First-principles data

Within r2SCAN, Ba3Ga3N5 in P-1, No. 2 is found to have a mean Bader charge (Ba) of 1.39 e, a mean Bader charge (Ga) of 1.48 e and a mean Bader charge (N) of -1.73 e. CsTlTiF6 in P312, No. 149 was studied in r2SCAN + spin-orbit coupling, where its valence spin splitting equals 9 meV and its conduction spin splitting equals 9 meV. Ca6Cr2N6H in R-3, No. 148 was studied in r2SCAN, where its field gradient Vzz (Ca) equals 4.37 ×10²¹ V/m², its field gradient's asymmetry (Ca) equals 0.44, its quadrupole coupling size (Ca) equals 4.31 MHz, its highest NQR line (Ca) equals 0.905 MHz, its field gradient Vzz (Cr) equals 2.85 ×10²¹ V/m² and its field gradient's asymmetry (Cr) equals 0.08. Within PET-OMat-S (machine-learned potential), La8Sb3As2S3 in C2/m, No. 12 (-1% uniaxial deformation along [001]) is found to have a volume of 30.1 Å³/atom.